DFT results

A neutral interstitial N atom (N_i) in C2NbTa (P-6m2, #187) (32-atom host supercell, chemical potentials taken from the elemental phases) was studied in r²SCAN+SOC (remark: doubtful: it includes the strain energy of another functional's geometry), where its defect formation energy equals 1.7 eV.

A neutral C-site vacancy (V_C) (next to 3 Hf and 3 Mo) in C2Hf3MoSi2 (P3m1, #156) (32-atom host supercell, chemical potentials taken from the elemental phases) was studied in PBEsol, where its defect formation energy equals 2.0 eV.